Calculated properties

BaHfZnAs3 (P21/m) by r²SCAN+rVV10 → unit cell volume 297.6 Å³, number of formula units Z 2
Hg2SnSiP4 (I-4) by r²SCAN → unit cell volume 371.8 Å³, number of formula units Z 2, volume per atom 23.23 Å³
TeAsI (P3m1) by PET-MAD-S 1.6+D3(BJ) (machine-learned potential) → cell volume V (Z = 1) 95.98 Å³
Ru3V3Nb2 (Cmmm) by PET-OMat-S (machine-learned potential) → cell volume V 237.0 Å³, number of atoms in the cell 16, volume per atom 14.81 Å³
SnSr2BaN (P4/mmm) by LDA → cell volume (Z = 1) 140.2 Å³
Co4N (Pm-3m) by r²SCAN → unit cell volume 51.00 Å³, number of atoms in the cell 5
AlMg2LiS4 (Pmn21) by r²SCANh → volume of the unit cell 340.6 Å³, number of atoms in the cell 16, volume per atom 21.29 Å³
Pt2Fe5Ni (Cmmm) by MACE-MPA-0 (machine-learned potential) → unit cell volume 207.5 Å³, number of formula units Z 2, volume per atom 12.97 Å³